When Bi(SO4)F [Pnma] is calculated with r2SCAN meta-GGA, the Vzz(Bi) is -15.3 ×10²¹ V/m², the (Vxx − Vyy)/Vzz at the Bi site is 0.08, the magnitude of CQ(Bi) is 156 MHz, the highest Bi NQR frequency is 26.0 MHz, the Vzz(S) is -1.76 ×10²¹ V/m² and the (Vxx − Vyy)/Vzz at the S site is 0.80.